DFT results

Formula; Symmetry; Theory; Result
ZrAlSe; P4/nmm; DFT (LDA); unit cell volume (6 atoms) 112.6 Å³
Ag₃IBr₆; P2₁; r2SCAN+rVV10; volume of the conventional unit cell (20 atoms) 612.4 Å³
TiPd2Au4; C2/m; PET-OMAD-S (machine-learned potential); "unit cell volume 222.2 Å³; number of atoms in the cell 14"
Cd₂BiCl; R3m; PBE+D3(BJ); "volume of the conventional unit cell (hexagonal axes) 417.1 Å³; number of atoms in the cell 12"
NiCuO4; Imma; CHGNet 0.3.0 (machine-learned potential); "cell volume 270.6 Å³; number of atoms in the cell 24"
B₂NAs; P3m1; DFT (LDA); "volume of the unit cell 37.72 Å³; number of formula units Z 1"
K₂Hf(BO₃)₂; R-3m; DFT (r2SCAN); "unit-cell volume (hexagonal axes) 420.1 Å³; number of formula units Z 3"
NdVO₄; I4₁/amd; r2SCAN0; volume of the conventional unit cell (24 atoms) 343.4 Å³
W₄Nb₃Mo; Cm; hybrid DFT (HSE06); conventional cell volume (Z = 2) 261.8 Å³
Sr₂TaTiNi₂As₄; C222; DFT (r2SCAN); "unit cell volume (20 atoms) 410.4 Å³; volume per atom 20.52 Å³"
LiAsO₃; C2/c; DFT (r2SCAN); "cell volume V 464.4 Å³; number of atoms in the cell 40"
AgMnSe₂; I-42d; r2SCAN+rVV10; conventional cell volume (Z = 4) 392.8 Å³
KNaSe₃; Cmc2₁; DFT (r2SCAN); conventional cell volume (20 atoms) 587.6 Å³
SrSnSe₃; P6₃/mmc; MACE-MPA-0 (machine-learned potential); unit-cell volume (Z = 2) 294.1 Å³
Na₂TlPSe₄; I-42m; hybrid DFT (HSE06); unit cell volume (16 atoms) 461.8 Å³
CoNiAl₂; Pm; DFT-PBEsol; "cell volume V 96.19 Å³; number of atoms in the cell 8; volume per atom 12.02 Å³"
Zn₃S₂Se; P3m1; Stillinger-Weber (force field); "volume of the unit cell 250.5 Å³; number of atoms in the cell 12; volume per atom 20.88 Å³"
HfTi7Si8; Pm; PET-MAD-S 1.6 (machine-learned potential); "unit-cell volume 241.7 Å³; number of formula units Z 1; volume per atom 15.10 Å³"
Ca₂SnGe₂; P4/mbm; DFT (r2SCAN); "unit-cell volume 245.1 Å³; number of formula units Z 2"
CoNi2IrAl4; Pmmm; optB88-vdW; "unit cell volume 99.26 Å³; number of formula units Z 1; volume per atom 12.41 Å³"
MgZn₂Cd₂HgTe₆; Cm; hybrid DFT (HSE06); "unit cell volume 789.1 Å³; number of formula units Z 2"
Zr₃GeO₈; Pmmm; SevenNet-0 (machine-learned potential); "unit-cell volume 150.1 Å³; number of atoms in the cell 12"
Gd₂MgBe₂Si₂O₁₀; P2₁/c; DFT (r2SCAN); unit cell volume (34 atoms) 356.7 Å³
Sb₂O₃; Pmmn; rev-vdW-DF2; unit cell volume (10 atoms) 169.8 Å³
CsMgZn3P3; Pmm2; DFT-PBEsol; "volume of the unit cell 172.1 Å³; number of formula units Z 1"
Li₂YbYF₈; I-4; SevenNet-0 (machine-learned potential); "unit-cell volume (24 atoms) 295.0 Å³; volume per atom 12.29 Å³"
Mo2CuNi; Pmm2; PET-OMat-S (machine-learned potential); volume of the conventional unit cell (4 atoms) 53.87 Å³
AgAl; Pmma; PET-OMAD-S (machine-learned potential); "volume of the unit cell 64.52 Å³; number of atoms in the cell 4; volume per atom 16.13 Å³"
Pb₃SnCd₂Te₆; P3m1; hybrid DFT (HSE06); "unit cell volume 382.0 Å³; number of atoms in the cell 12"
NaSi₃As₃; Cmc2₁; r2SCAN+rVV10; "unit cell volume 659.4 Å³; number of formula units Z 4"
SnAl₇; P4/mmm; optB86b-vdW; "volume of the conventional unit cell (Z = 1) 143.8 Å³; volume per atom 17.98 Å³"
MnCoSi; Pnma; PET-OMat-S (machine-learned potential); unit cell volume (Z = 4) 143.3 Å³